| Compound | Space group | Case | Functional | Remark | Result |
|---|---|---|---|---|---|
| Sc-Zr-Co-In compound Sc2Zr2Co2In5 | P2/m | - | r²SCAN | - | absolute value of eQV_zz/h at the zirconium nucleus 20.4 MHz; highest Zr NQR frequency 5.57 MHz; cobalt electric field gradient (V_zz) 6.74 ×10²¹ V/m²; asymmetry parameter of the electric field gradient at Co 0.69; absolute value of eQV_zz/h at the cobalt nucleus 68.4 MHz; highest Co NQR frequency 13.9 MHz |
| calcium bismuth copper sulfide (CaBiCuS3) | P21/m | (001) facet, S-terminated, with S and Bi beneath | r²SCAN | - | isotropic part of the surface stress tensor (positive for tension) 1.7 N/m |
| Na2Li(NH2)3 | P42/m | Mg dopant on a Na site, Wyckoff 2f, x = 0.5, y = 0.5, z = 0.25, chemical potentials from the competing phases the host would decompose into | r²SCAN with HSE06 band edges | - | formation energy in the +1 charge state with the Fermi level at the valence band maximum -2.68 eV; formation energy in the 0 charge state with the Fermi level at the valence band maximum 1.28 eV |
| Cu2HgSiTe3Se | Cm | - | r²SCAN+rVV10 | - | average volume per atom 26 Å3/atom |
| BaCaMgAsP | Cmc21 | La dopant on a Ca site, defect formation energy minimized over growth conditions | r²SCAN+rVV10 with HSE06 band edges | further charges may be stable | formation energy in the +1 charge state with the Fermi level at the valence band maximum -0.68 eV; formation energy in the 0 charge state with the Fermi level at the valence band maximum 0.61 eV |
| TaNbCuAl3 | R3m | -2% uniaxial strain along [1-100] | r²SCAN | - | lowest zone-centre optic mode frequency (negative when imaginary) 129.2 1/cm |
| Sc3Se2S2 | C2/m | - | r²SCAN with the coupling to phonons | - | Sommerfeld constant from r2SCAN with any spin-orbit coupling correction included 5.81 mJ/(mol K²) |
| ordered PtSe0.5S0.5 | P42 | - | r²SCAN | - | E_f -0.4 eV per atom |
| SbSeS5 | P1 | - | r²SCAN | signs depend on the cell's orientation | SHG tensor component d22 36.4 pm/V; SHG tensor component d11 17.7 pm/V; SHG tensor component d32 17.1 pm/V; SHG tensor component d13 -16.8 pm/V; SHG tensor component d14 -11.2 pm/V; SHG tensor component d23 10.7 pm/V |
| magnesium titanium nitride (MgTi3N4) | Pm-3m | - | r²SCAN | - | smallest eigenvalue of the plasma frequency tensor 5.62 eV; E_p,mid/E_p,max of the three principal plasma energies 1; solar absorptivity of a planar surface 48 %; daylight transmittance at a film thickness of 200 nm 4 %; localized surface plasmon resonance quality factor −ε_1/ε_2 at 555 nm 0.00; spectral reflectance at 555 nm 19 % |
| calcium iridium silicide (CaIr3Si2) | Imma | - | r²SCAN | - | E_f -0.9 eV per atom |
| Ca4TeO3 | Pm-3m | - | PBEsol0 | - | calculated E_g 4.2 eV |
| Mg2P2Se6 | R-3 | Sb dopant on a Se site | r²SCAN+rVV10 with HSE06 band edges | - | luminescence band width at 300 K for capture of an electron by the defect with charge 0 0.36 eV |
| sodium copper neptunium telluride (Na2Cu2NpTe4) | P-1 | - | r²SCAN+rVV10 | - | nearest-neighbour spacing d(Cu–Cu) 2.58 angstrom; nearest-neighbour Cu–Te distance 2.60 angstrom; nearest-neighbour Np–Te distance 3.04 angstrom; nearest-neighbour Na–Te distance 3.15 angstrom |
| Mg-Cu-In compound Mg5CuIn4 | P4/mmm | - | r²SCAN | - | bare plasma frequency ω_pl 8.25 eV; v_F,rms 12.5 ×10⁵ m/s; λ × ρ_0 9.54 ×10⁻¹⁶ Ω m²; smallest intraband plasma frequency 7.40 eV; ħω_p (max) 8.65 eV; product of bulk resistivity and mean free path (ρ_0λ) along the optimal axis 8.90 ×10⁻¹⁶ Ω m² |
| cobalt gold telluride (CoAuTe4) | P2/m | - | HSE | - | largest magnitude of the magnetisation integrated over one Co-centred atomic sphere 0.80 μB; largest magnitude of the magnetisation integrated over one Te-centred atomic sphere 0.11 μB |